DFT results

r2SCAN+rVV10 predicts that Ir$_{2}$WO$_{7}$ (space group Pmmm) has a cell volume of 133.1 Å³ and a number of formula units Z of 1.
DFT (PBEsol) gives In6Ag2Ga (space group P-3m1) a cell volume (Z = 1) of 209.8 Å³.
DFT (PBE) predicts that 3R-copper indium oxide has a cell volume (hexagonal axes) of 173.9 Å³ and a number of formula units Z of 3.
SevenNet-0 (machine-learned potential) gives SiC$_{2}$N$_{4}$ (space group Pn-3m) a cell volume of 298.1 Å³ and a number of formula units Z of 2.